Computed values

[r²SCAN] monoclinic MgAu2F12 (space group C2/c, no. 15): stiffness coefficient c46 = 1.1 GPa
[r2SCAN+rVV10] cubic Ga4BiAs3 (space group P-43m, no. 215): stiffness coefficient c11 = 101 GPa, stiffness coefficient c12 = 45.9 GPa, stiffness coefficient c44 = 49.8 GPa
[r2SCAN+rVV10] triclinic C8H8ClCuN2 (space group P-1, no. 2): stiffness coefficient c11 = 16.3 GPa, stiffness coefficient c12 = 8.8 GPa, stiffness coefficient c13 = 6.7 GPa, stiffness coefficient c22 = 39.7 GPa, stiffness coefficient c23 = 16.2 GPa, stiffness coefficient c33 = 23.1 GPa
[r²SCAN] tetragonal YRh2Si2 (space group I4/mmm, no. 139): stiffness coefficient c11 = 273 GPa, stiffness coefficient c12 = 133 GPa, stiffness coefficient c13 = 101 GPa, stiffness coefficient c33 = 272 GPa, stiffness coefficient c44 = 97.7 GPa, stiffness coefficient c66 = 134 GPa
[r²SCAN] monoclinic BaGaNbO5 (space group C2/c, no. 15) (remark: elastically unstable): stiffness coefficient c11 = 185 GPa, stiffness coefficient c12 = 72.7 GPa, stiffness coefficient c13 = 85.0 GPa, stiffness coefficient c22 = 248 GPa, stiffness coefficient c23 = 90.4 GPa, stiffness coefficient c33 = 231 GPa
[r2SCAN+rVV10] In3ZrF7 (space group P1): stiffness coefficient c24 = -4.2 GPa, stiffness coefficient c25 = 3.8 GPa, stiffness coefficient c26 = 0.8 GPa, stiffness coefficient c34 = 1.5 GPa, stiffness coefficient c35 = -1.2 GPa, stiffness coefficient c36 = -3.6 GPa
[r²SCAN] monoclinic Sr2Ru3O8 (space group C2/m, no. 12): stiffness coefficient c46 = 13.1 GPa
[r²SCAN] orthorhombic BaCa2Au2 (space group Cmc21, no. 36): stiffness coefficient c44 = 11.3 GPa, stiffness coefficient c55 = 11.6 GPa, stiffness coefficient c66 = 16.9 GPa
[r²SCAN] monoclinic ordered Hf0.5Zr0.5IrSb (space group Pm, no. 6): stiffness coefficient c46 = 0.0 GPa
[r²SCAN] CuP2 (space group P21/c): stiffness coefficient c44 = 76.5 GPa, stiffness coefficient c55 = 81.4 GPa, stiffness coefficient c66 = 58.3 GPa, stiffness coefficient c15 = 8.2 GPa, stiffness coefficient c25 = -10.8 GPa, stiffness coefficient c35 = -15.7 GPa
[r²SCAN] rhombohedral CrTi3Te6 (space group R-3, no. 148): stiffness coefficient c11 = 90.4 GPa, stiffness coefficient c12 = 23.9 GPa, stiffness coefficient c13 = 26.3 GPa, stiffness coefficient c33 = 65.3 GPa, stiffness coefficient c44 = 27.8 GPa, stiffness coefficient c14 = -0.2 GPa
[r²SCAN] triclinic Zn2In3Ga4 (space group P-1, no. 2): stiffness coefficient c45 = -0.1 GPa, stiffness coefficient c46 = 0.1 GPa, stiffness coefficient c56 = 7.7 GPa
[r²SCAN] orthorhombic ordered Cu3Ga0.5Al0.5 (space group Pmm2, no. 25): stiffness coefficient c11 = 272 GPa, stiffness coefficient c12 = 88.3 GPa, stiffness coefficient c13 = 99.4 GPa, stiffness coefficient c22 = 215 GPa, stiffness coefficient c23 = 145 GPa, stiffness coefficient c33 = 205 GPa
[r2SCAN+rVV10] C13H11CoNO6 (space group P-1): stiffness coefficient c24 = 0.7 GPa, stiffness coefficient c25 = 10.7 GPa, stiffness coefficient c26 = -24.1 GPa, stiffness coefficient c34 = 12.7 GPa, stiffness coefficient c35 = 16.6 GPa, stiffness coefficient c36 = -13.1 GPa
[r²SCAN] GdCo9Si4 (space group I4/mcm): stiffness coefficient c11 = 292 GPa, stiffness coefficient c12 = 209 GPa, stiffness coefficient c13 = 116 GPa, stiffness coefficient c33 = 329 GPa, stiffness coefficient c44 = 77.9 GPa, stiffness coefficient c66 = 85.3 GPa
[r2SCAN+U and HSE06] tetragonal Sr3CrSbO7 (space group I4mm, no. 107): stiffness coefficient c11 = 289 GPa, stiffness coefficient c12 = 59.6 GPa, stiffness coefficient c13 = 72.8 GPa, stiffness coefficient c33 = 208 GPa, stiffness coefficient c44 = 69.2 GPa, stiffness coefficient c66 = 84.8 GPa
[r2SCAN+rVV10] triclinic C30H24MnN4O8 (space group P-1, no. 2): stiffness coefficient c45 = -10.8 GPa, stiffness coefficient c46 = -4.2 GPa, stiffness coefficient c56 = -1.7 GPa
[r²SCAN] BaPt2In5 (space group Immm): stiffness coefficient c11 = 106 GPa, stiffness coefficient c12 = 55.3 GPa, stiffness coefficient c13 = 33.2 GPa, stiffness coefficient c22 = 129 GPa, stiffness coefficient c23 = 55.7 GPa, stiffness coefficient c33 = 101 GPa
[r2SCAN+U+rVV10] triclinic titanium trichloride (TiCl3) (space group P-1, no. 2): stiffness coefficient c24 = 0.0 GPa, stiffness coefficient c25 = -1.5 GPa, stiffness coefficient c26 = -0.2 GPa, stiffness coefficient c34 = 0.1 GPa, stiffness coefficient c35 = 0.2 GPa, stiffness coefficient c36 = -0.1 GPa
[r²SCAN] monoclinic Ba3Zn2Sn2 (space group C2/m, no. 12): stiffness coefficient c11 = 42.6 GPa, stiffness coefficient c12 = 19.7 GPa, stiffness coefficient c13 = 23.9 GPa, stiffness coefficient c22 = 41.9 GPa, stiffness coefficient c23 = 21.6 GPa, stiffness coefficient c33 = 48.4 GPa
[r²SCAN] cubic Eu2Ru2O7 (space group Fd-3m, no. 227): stiffness coefficient c11 = 286 GPa, stiffness coefficient c12 = 128 GPa, stiffness coefficient c44 = 90.0 GPa
[r²SCAN] tetragonal ordered Hf0.5Ti0.5IrCuGa (space group P-4m2, no. 115): stiffness coefficient c11 = 264 GPa, stiffness coefficient c12 = 122 GPa, stiffness coefficient c13 = 184 GPa, stiffness coefficient c33 = 204 GPa, stiffness coefficient c44 = 68.2 GPa, stiffness coefficient c66 = 19.5 GPa
[r²SCAN] Ag2GaAlO4 (space group I-4): stiffness coefficient c16 = -1.4 GPa
[r²SCAN] tetragonal Mg2Ni4ZnGe3 (space group P-4m2, no. 115): stiffness coefficient c11 = 119 GPa, stiffness coefficient c12 = 105 GPa, stiffness coefficient c13 = 115 GPa, stiffness coefficient c33 = 181 GPa, stiffness coefficient c44 = 26.7 GPa, stiffness coefficient c66 = 42.5 GPa
[r²SCAN] tetragonal lithium pyrosilicate (Li6Si2O7) (space group P-421m, no. 113): stiffness coefficient c11 = 174 GPa, stiffness coefficient c12 = 76.1 GPa, stiffness coefficient c13 = 46.3 GPa, stiffness coefficient c33 = 127 GPa, stiffness coefficient c44 = 58.1 GPa, stiffness coefficient c66 = 94.8 GPa
[r2SCAN+rVV10] orthorhombic ordered Hg0.5Cd0.5Se (space group Pmn21, no. 31): stiffness coefficient c44 = 10.9 GPa, stiffness coefficient c55 = 11.3 GPa, stiffness coefficient c66 = 11.9 GPa
[r²SCAN] SrGaSn2 (space group C2/c) (remark: elastically unstable): stiffness coefficient c11 = 58.1 GPa, stiffness coefficient c12 = 34.1 GPa, stiffness coefficient c13 = 24.6 GPa, stiffness coefficient c22 = 66.4 GPa, stiffness coefficient c23 = 22.4 GPa, stiffness coefficient c33 = 70.2 GPa
[r²SCAN] orthorhombic Ca2NiCoN2 (space group Pmmm, no. 47): stiffness coefficient c11 = 307 GPa, stiffness coefficient c12 = 42.4 GPa, stiffness coefficient c13 = 49.3 GPa, stiffness coefficient c22 = 299 GPa, stiffness coefficient c23 = 54.5 GPa, stiffness coefficient c33 = 152 GPa
[r²SCAN] orthorhombic ordered Ba0.25Sr0.75O (space group Cmmm, no. 65): stiffness coefficient c44 = 47.4 GPa, stiffness coefficient c55 = 58.4 GPa, stiffness coefficient c66 = 48.4 GPa
[r²SCAN] tetragonal Na5YMo4O16 (space group I41/a, no. 88): stiffness coefficient c16 = -7.0 GPa
[r²SCAN] Sr4Co3C5 (space group P-1): stiffness coefficient c45 = -1.2 GPa, stiffness coefficient c46 = 1.0 GPa, stiffness coefficient c56 = 1.7 GPa
[r²SCAN] hexagonal Th2Mn12P7 (space group P-6, no. 174): stiffness coefficient c11 = 194 GPa, stiffness coefficient c12 = 37.3 GPa, stiffness coefficient c13 = 55.9 GPa, stiffness coefficient c33 = 172 GPa, stiffness coefficient c44 = 87.0 GPa